First-principles data

* ordered HfS<sub>1.5</sub>Se<sub>0.5</sub> in P-3m1, #164: rVV10 lowest zone-center optical phonon frequency (negative if imaginary) 52.66 1/cm